Computed values

At the r²SCAN+rVV10 level, Bi3B5O12 (Pnma, no. 62) shows a net moment per formula unit of 0.00 μB.